Calculated properties

| Compound | Symmetry | Case | Method | Result |
|---|---|---|---|---|
| CrV3O9 | C2/c | - | r²SCAN+U | maximum spin moment within an atomic sphere 2.34 Bohr magnetons; average spin splitting in the highest 1 eV of occupied states 0.036 eV; average spin splitting within 1 eV above the conduction band minimum 0.031 eV; energy of the lowest competing magnetic order relative to the lowest altermagnetic order 0.6 meV per magnetic atom |
| Sr3CaTi4O12 | C2 | holes | HSE06 + SOC | peak τ-scaled power factor σS²/τ at 300 K 31 ×10¹⁰ W/(m K² s); peak τ-scaled power factor σS²/τ at 600 K 54 ×10¹⁰ W/(m K² s); peak τ-scaled power factor σS²/τ at 900 K 66 ×10¹⁰ W/(m K² s) |